Computed values

With MS2, we obtain for Nb3Cu (Pm-3n) a volume of the conventional unit cell (8 atoms) of 130.7 Å³.